According to DFT-r2SCAN, Sr2InRuO6 [C2/m, #12] has a 11 component of the elastic stiffness tensor in Voigt notation of 267 GPa, a 12 component of the elastic stiffness tensor in Voigt notation of 91.5 GPa, a 13 component of the elastic stiffness tensor in Voigt notation of 125 GPa, a 22 component of the elastic stiffness tensor in Voigt notation of 258 GPa, a 23 component of the elastic stiffness tensor in Voigt notation of 115 GPa and a 33 component of the elastic stiffness tensor in Voigt notation of 259 GPa.